Simulation summary

* tetragonal YNbO$_4$: BEEF-vdW net magnetic moment 0.00 μB per formula unit
* NaCaCrF$_6$ (P$\bar{3}$1c): PBE+U net magnetic moment 3.00 μB per formula unit